First-principles data

B₄N₂PAs [Cm] / r²SCAN / average volume per atom: 9.3 Å^3/atom
Pb₇Pt₂Pd [Fmm2] / EAM (force field) / average volume per atom: 27.9 Å^3/atom
D03 triiron silicide / r²SCAN / Fe 3d partial density of states at the Fermi level per eV per Fe atom: 0.76 / Si 3p partial density of states at the Fermi level per eV per Si atom: 0.21
BAl6P6Sb [R3m] / r²SCAN / enthalpy of formation: -0.45 eV atom⁻¹
Pd₂GdGe₂ [I4/mmm] / r²SCAN / d ln M/d ln V: 0.04 / hydrostatic bulk modulus: 119 GPa
LaCuAu [P-6m2] / r²SCAN / g(E_F): 0.60 per eV per atom
ZnPtLa₂ [P2₁/m] / r²SCAN / maximum ρλ over the transport axes: 20.6 ×10⁻¹⁶ Ω m²
Bi₂Sc₅ [Cmcm] / r²SCAN / average Bader charge of Sc: 0.90 e / average Bader charge of Bi: -2.03 e
ScY₂LaSe₆ [R3], temperature: 600 K / r2SCAN+rVV10 / lattice contribution to the thermal conductivity parallel to a: 0.88 W/(m·K) / phonon thermal conductivity along b: 0.88 W/(m·K) / c-axis lattice thermal conductivity: 1.1 W/(m·K)
Ca2Sn [Pnma] / HSE06 / calculated band-gap energy: 0.39 eV; vs experimental value: band gap 0.9 eV (PbCl2 type)
stannite-type copper zinc silicon sulfide, temperature: 300 K / r²SCAN / phonon frequency below which 50% of the heat is carried for a grain size of 100 nm: 54 cm-1 / phonon frequency below which 90% of the heat is carried for a grain size of 100 nm: 98 cm-1
potassium tetrafluoroberyllate [Pnma] / r²SCAN / G-modulus: 18.8 GPa / Young's modulus: 48.0 GPa / Poisson's ratio ν: 0.28 / volumetric mass density: 2.70 g/cm3 / hydrostatic bulk modulus: 35.5 GPa / universal anisotropy index A^U: 0.20
Sn2PbSiO8 [Cmm2] / PET-OMAD-S (machine-learned potential) / min. optical phonon freq. at Γ (imag. as negative): 85.40 cm-1 / isotropic average of the lattice thermal conductivity tensor at 300 K: 12.35 W/(m·K) / mean κ_lat of the monoisotopic crystal at T = 300 K: 12.52 W/(m·K)
Sc₇Sb [Fm3̄m] / r²SCAN / G-modulus: 30.4 GPa / Young's modulus: 78.1 GPa / Poisson's ratio ν: 0.29 / volumetric mass density: 3.78 g/cm3 / hydrostatic bulk modulus: 60.6 GPa / universal anisotropy index A^U: 1.9
Tb₅Sm₂Nd [Pbam] / r²SCAN / number of interstitial electrons per formula unit: 0.02
RuFeLa₂Si₂ [P4̄m2] / r²SCAN / free-carrier plasma frequency: 2.12 eV / v_F,rms: 2.36 ×10⁵ m/s / interconnect figure of merit ρλ: 28.1 ×10⁻¹⁶ Ω m² / ω_p,min: 1.91 eV / highest plasma frequency ω_p in any direction: 2.48 eV / best-axis ρλ: 22.5 ×10⁻¹⁶ Ω m²
B₇N₅Sb₂ [I4̄m2] / GFN1-xTB (tight binding) / calculated band-gap energy: 0.00 eV
CaVₓTi₁₋ₓO₃ (x = 0.125) [Pnma], random mixed crystal / r2SCAN+U / average V–O nearest-neighbor distance: 1.94 Å / average Ti–O nearest-neighbor distance: 1.96 Å
CdRb₂F₂Cl₂ [I4/mmm] / PET-MAD-S 1.6 (machine-learned potential) / enthalpy of formation: -2.40 eV atom⁻¹
Pb2S3 [C2/c] / mTASK / calculated band-gap energy: 1.59 eV
strontium orthosilicate [Fddd], p-type transport / r2SCAN+SOC / absolute Seebeck coefficient S(T = 900 K) at doping level N = 1e+18 cm⁻³: 812 μV K⁻¹ / absolute Seebeck coefficient S(T = 900 K) at doping level N = 1e+19 cm⁻³: 613 μV K⁻¹ / absolute Seebeck coefficient S(T = 900 K) at doping level N = 1e+20 cm⁻³: 415 μV K⁻¹ / absolute Seebeck coefficient S(T = 900 K) at doping level N = 1e+21 cm⁻³: 218 μV K⁻¹
Bi₂OS₂ [P4/nmm], O vacancy defect (Vac_{O}), growth conditions most conducive to defect formation / r2SCAN+rVV10 with HSE06 band edges (remark: further charges may be stable) / charge-state +2 formation energy (E_F at the VB maximum): -1.29 eV / charge-state +1 formation energy (E_F at the VB maximum): -0.02 eV / charge-state 0 formation energy (E_F at the VB maximum): 1.26 eV
strontium tungstate [P4/nbm], W-site Nb (Nb_{W}) / DD-RSH-CAM / transition level ε(−/+) measured from the VBM: 3.01 eV / transition level ε(−/+) measured down from the CBM: 4.12 eV
zircon-type ErAsO₄ / r²SCAN / CBM effective mass: 0.46 m_e
Ta₄Sc₂C₃P₃ [C2/c] / r²SCAN / DOS at the Fermi level (SOC included): 0.26 per eV per atom / cohesion energy calculated with SO coupling: 6.90 eV atom⁻¹
LiRb₂BS₃ [C2] / r2SCAN+rVV10 / hull distance: 0.0 meV/atom / cohesive energy E_c: 3.92 eV atom⁻¹ / volumetric mass density: 2.71 g/cm3
In₅RhLa₃ [P6̄2m] / r²SCAN / spectral reflectance R(λ) at 450 nm: 53 % / spectral reflectance R(λ) at 550 nm: 52 % / spectral reflectance R(λ) at 633 nm: 55 % / spectral reflectance R(λ) at 650 nm: 56 %
ScOCl (scandium oxide chloride) [Pmmn], Sm incorporated on the Sc sublattice, in the growth environment that most promotes this defect / r2SCAN+rVV10 with HSE06 band edges / charge-state 0 formation energy (E_F at the VB maximum): 0.87 eV
La₂AsH₃ [C2/m] / r²SCAN / average volume per atom: 17.2 Å^3/atom
Hf2GaC [R-3m] / r²SCAN / calculated E_gap with SO coupling: 0.00 eV
Pd₃IrLa₂As₄ [P4̄m2] / r²SCAN / size of the spin moment per iridium atom with spin-orbit interaction included: 0.14 μ_B / total m_s (with SOC): 0.23 μB per formula unit
Sn₂Ca₃O₇ [Cmc2₁] / r²SCAN / average volume per atom: 13.0 Å^3/atom